Task: estimate the r2SCAN and r2SCAN+rVV10 result for RbCaSb [P4/nmm].
Answer: optical permittivity ε<sub>opt</sub> 5.41, ionic dielectric constant ε<sub>ion</sub> 4.74, optical index n 2.33, birefringence 0.149, normal-incidence reflectivity from ε<sub>∞</sub> 0.159 and electronic polarisability 17.2 Å³ per formula unit

Task: estimate the DFT-r2SCAN result for Ca<sub>2</sub>YMg<sub>5</sub> [I4/mmm].
Answer: mean atomic volume 27.9 Å^3/atom

Task: estimate the DFT-r2SCAN result for the 119Sn Mössbauer spectrum of SnSbF6 [Fm-3m].
Answer: isomer shift (IS) at the Sn site relative to CaSnO<sub>3</sub> or SnO<sub>2</sub> 2.46 mm/s and ΔE<sub>Q</sub>(Sn) 0.00 mm/s

Task: estimate the rev-vdW-DF2 result for SnGeBi<sub>4</sub>Te<sub>8</sub> [Cm] (uniaxially strained by -1.5% along [010]).
Answer: elastic strain energy 1.124 meV per atom and σ (uniaxial, tension positive) -0.704 GPa

Task: estimate the DFT-r2SCAN result for Sc<sub>3</sub>RuZn<sub>2</sub> [Cmmm].
Answer: N(E<sub>F</sub>) 0.43 per eV per atom

Q: What does r2SCAN+rVV10 give for C<sub>26</sub>H<sub>32</sub>CaN<sub>2</sub>O<sub>14</sub>P<sub>2</sub> [P-1]?
A: The NN O–H separation is 0.97 Å, the NN C–H separation is 1.08 Å, the NN C–O separation is 1.23 Å, the NN C–N separation is 1.34 Å, the closest C–C contact distance is 1.38 Å and the NN P–O separation is 1.51 Å.

Task: estimate the DFT-PBEsol result for the (11-20) surface of Ti2GaC [R-3m] (6.1 Å film).
Answer: D(E) averaged from about 0.2 eV below to about 0.2 eV above E<sub>F</sub> 0.840 states/eV per atom

Q: What does r2SCAN+rVV10 give for C<sub>14</sub>H<sub>10</sub>BrN<sub>3</sub> [Cc]?
A: The C 2p orbital occupancy per atom is 2.7, the C 2p-band center vs. VBM (occupied states) is -5.55 eV, the H 1s orbital occupancy per atom is 0.7, the H 1s-band center vs. VBM (occupied states) is -6.76 eV, the N 2p orbital occupancy per atom is 3.4 and the N 2p-band center vs. VBM (occupied states) is -5.06 eV.

Task: estimate the DFT-HSE06 result for CdZn<sub>2</sub>S<sub>2</sub>Se [C222] (+1.5% biaxial (001) strain at constant perpendicular cell length).
Answer: minimum optical phonon frequency ω<sub>min</sub> at the Γ point (imaginary modes negative) 36.39 1/cm

Q: What does the study of a defect (r2SCAN+rVV10, along one configuration coordinate) give for tin replacing selenium in MoSeS [P-3m1]?
A: The full width at half-maximum (FWHM) of the defect-related PL band at 300 K is 0.19 eV and the defect electron-phonon coupling strength (Huang-Rhys S) is 4.5.

Q: What does DFT-PBEsol give for the (100) surface of LuPtAl [Pnma] (10.0 Å film)?
A: The workfunction is 3.05 eV.

Task: estimate the DFT-r2SCAN result for SrCu<sub>2</sub>AlSe<sub>4</sub> [I-42m].
Answer: resistivity × MFP, worst axis 54.5 ×10⁻¹⁶ Ω m²

Q: What does r2SCAN0 give for Lu<sub>2</sub>ZrO<sub>5</sub> [Cmcm]?
A: The magnetization M is 0.00 μB per atom.

Q: What does r2SCAN+rVV10 give for monolayer SnS2 on Ag(111)?
A: The unrelaxed work of separation W<sub>sep</sub> is 0.902 J m-2, the interface distance d is 2.394 Å, the contact work function is 4.505 eV and the change in E<sub>vac</sub> after adding the 2D layer is 0.564 eV.

Task: estimate the DFT-r2SCAN result for Ru<sub>2</sub>TiAl [P4/mmm].
Answer: mean atoms-in-molecules (AIM) basin volume for Ru 20.5 Å³, mean atoms-in-molecules (AIM) basin volume for Ti 8.8 Å³ and mean atoms-in-molecules (AIM) basin volume for Al 5.6 Å³

Task: estimate the PET-OMat-S (machine-learned potential) result for the (100) surface of Cs2SnBrI3 [Immm] (14.4 Å film).
Answer: specific surface energy 0.08 J m-2